DFT results

plattnerite (PbO₂), (100)-oriented surface, film 7.5 angstroms in thickness
functional: N12
surface electron affinity: 6.99 eV

ordered Mg₀.₆Hg₀.₄Se (I4̄m2), (001)-oriented surface, outermost layer half a plane of Hg, subsurface Se and Mg, from the bulk band edges
functional: hybrid DFT (HSE06)
surface electron affinity: 4.57 eV

ordered Mg₀.₅Cd₀.₅Te (P4̄m2), (100)-oriented surface, outermost layer CdTe, subsurface MgTe, from the bulk band edges
functional: r²SCAN+rVV10
surface electron affinity: 3.93 eV

Mg₂CdS₃ (magnesium cadmium sulfide) (Fdd2), (010)-oriented surface, film 18.1 angstroms in thickness
functional: DFT (r2SCAN)
surface electron affinity: 3.50 eV